First-principles data

Task: estimate the PBEsol result for SnZrLaKO₆ (P-42c).
Answer: unit cell volume 269.2 Å³ and number of formula units Z 2

Q: What does PBEsol give for Ti3SiO8 (P2/m)?
A: The unit cell volume (12 atoms) is 116.8 Å³.

Task: estimate the r2SCAN+rVV10 result for InBN (Pca2₁).
Answer: unit cell volume 205.3 Å³ and number of atoms in the cell 12

Task: estimate the HSE06 result for L12 Sn₃La (Pm-3m).
Answer: unit cell volume (4 atoms) 109.6 Å³

Q: What does r2SCAN give for Al₃InP₄ (P-43m)?
A: The unit cell volume is 173.2 Å³ and the number of formula units Z is 1.

Task: estimate the PBE result for PdFe₃ (Fm-3m).
Answer: unit cell volume (Z = 4) 208.3 Å³

Task: estimate the MACE-MPA-0 (machine-learned potential) result for SnGaSrH (P3m1).
Answer: unit cell volume 87.69 Å³, number of formula units Z 1 and volume per atom 21.92 Å³

Q: What does PBEsol give for MgCd5Te6 (P3m1)?
A: The unit cell volume is 409.3 Å³, the number of atoms in the cell is 12 and the volume per atom is 34.11 Å³.

Task: estimate the r2SCAN result for IrNiP (F-43m).
Answer: unit cell volume 156.4 Å³, number of atoms in the cell 12 and volume per atom 13.03 Å³

Q: What does r2SCAN give for YIr3 (R-3m)?
A: The unit cell volume (hexagonal axes) is 631.8 Å³ and the number of formula units Z is 9.

Q: What does rVV10 give for VCu₂TeS₃ (Cm)?
A: The unit cell volume (Z = 2) is 317.8 Å³ and the volume per atom is 22.70 Å³.

Task: estimate the HSE06 result for ordered Ta₃Mo₀.₅W₁.₅ (Amm2).
Answer: unit cell volume (20 atoms) 339.4 Å³

Task: estimate the PET-OMat-S (machine-learned potential) result for Sc2Ni2In (P4/mbm).
Answer: unit cell volume (10 atoms) 171.8 Å³ and volume per atom 17.18 Å³

Q: What does PBEsol give for ZnTe (F-43m)?
A: The unit cell volume (Z = 4) is 223.2 Å³.

Q: What does r2SCAN give for Ni₁₀FeMn (C2/m)?
A: The unit cell volume (Z = 2) is 260.2 Å³ and the volume per atom is 10.84 Å³.

Task: estimate the r2SCAN result for BiCu₂Pd₅ (I4/mmm).
Answer: unit cell volume 242.6 Å³ and number of atoms in the cell 16

Q: What does vdW-DF-C09 give for Cs4Li4PoTe3 (I4mm)?
A: The unit cell volume (Z = 2) is 826.9 Å³.

Task: estimate the PET-OMAD-S (machine-learned potential) result for BP (P63/mmc).
Answer: unit cell volume (4 atoms) 40.59 Å³

Q: What does PBEsol give for Mn2Pd3Ni5 (P4/mmm)?
A: The unit cell volume (10 atoms) is 122.0 Å³.

Q: What does r2SCAN give for K2B12F12 (C2/c)?
A: The unit cell volume is 1331 Å³ and the number of atoms in the cell is 104.

Task: estimate the r2SCAN result for L21 NiCo₂Ge (remark: doubtful).
Answer: unit cell volume (Z = 4) 180.1 Å³

Task: estimate the PET-OMAD-S (machine-learned potential) result for Si₇C₄Ge₃ (Cm).
Answer: unit cell volume 392.5 Å³ and number of formula units Z 2

Task: estimate the r2SCAN result for Ti₄CP₂N (P-3m1).
Answer: unit cell volume 98.96 Å³ and number of formula units Z 1

Q: What does r2SCAN give for SrSiF6 (P42/mcm)?
A: The unit cell volume is 200.6 Å³ and the number of formula units Z is 2.